Calculated properties

Within rSCAN, hexagonal tungsten mononitride (#187) (+6.75% shear, axes [0001] and [1-100]) is found to have a calculated band-gap energy of 0.00 eV.
In<sub>3</sub>Au<sub>2</sub>P<sub>5</sub> (#123) was studied in HSE06, where its calculated band-gap energy equals 0.00 eV.
Within HSE06, PS<sub>3</sub>F (#7) is found to have a calculated band-gap energy of 3.14 eV.
Within DD-r2SCANH with spin-orbit coupling, monoclinic silver orthovanadate is found to have a calculated band-gap energy of 2.43 eV.
Pb<sub>2</sub>MgSnSe<sub>4</sub> (#10) (under uniaxial strain of +1.5% in the [010] direction) was studied in HISS, where its calculated band-gap energy equals 0.27 eV.
Pb5(PO4)3Cl (P63/m) was studied in HSE06+D3, where its calculated band-gap energy equals 4.56 eV.
Within r2SCAN+U, Sc<sub>6</sub>NpO<sub>12</sub> (#148) is found to have a calculated band-gap energy of 2.91 eV.
Within HSE06, Nb<sub>3</sub>Se (#223) is found to have a calculated band-gap energy of 0.00 eV.